With r²SCAN+rVV10, we obtain for epsilon-molybdenum trioxide (for T = 300 K) a median vg of heat-carrying phonons along the direction of lowest κ of 1.9 km/s and a κ-weighted median phonon lifetime for transport along the least conductive direction of 16 ps.
Calculations on BaV3O8 in P21/m (at 300 K) with r²SCAN+U yield a median vg of heat-carrying phonons along the direction of lowest κ of 1.4 km/s.
Calculations on AlGePSr2 in P21/m (for T = 600 K) with r²SCAN+rVV10 yield a median speed of the phonons responsible for heat conduction along the easiest heat-flow direction of 1.7 km/s and a median phonon scattering time for heat-carrying modes in the direction of best heat conduction of 3.4 ps.
With DFT-r2SCAN, we obtain for AlC2KO6 in R-3 (for T = 300 K) a median speed of the phonons responsible for heat conduction along the easiest heat-flow direction of 2.9 km/s and a median phonon scattering time for heat-carrying modes in the direction of best heat conduction of 4.6 ps.
With r²SCAN+rVV10, we obtain for Bi2In4S9 in P21/m (for T = 300 K) a median speed of the phonons responsible for heat conduction along the easiest heat-flow direction of 1.1 km/s and a median phonon scattering time for heat-carrying modes in the direction of best heat conduction of 3.3 ps.
Calculations on CdCl2-type cobalt chloride (for T = 600 K) with r²SCAN+U+rVV10 yield a median vg of heat-carrying phonons along the direction of lowest κ of 1.6 km/s and a κ-weighted median phonon lifetime for transport along the least conductive direction of 10 ps.
Calculations on calcium tungstate (CaWO4) in P2/c (for T = 300 K) with DFT-r2SCAN yield a median speed of the phonons responsible for heat conduction along the easiest heat-flow direction of 2.2 km/s and a median phonon scattering time for heat-carrying modes in the direction of best heat conduction of 2.9 ps.
With r²SCAN+U+rVV10, we obtain for titanium oxybromide (TiOBr) in Pmmn (for T = 600 K) a median vg of heat-carrying phonons along the direction of lowest κ of 1.5 km/s and a κ-weighted median phonon lifetime for transport along the least conductive direction of 30 ps.
With r²SCAN+rVV10, we obtain for AlSSi in R-3m (for T = 600 K) a median vg of heat-carrying phonons along the direction of lowest κ of 2.0 km/s and a κ-weighted median phonon lifetime for transport along the least conductive direction of 35 ps.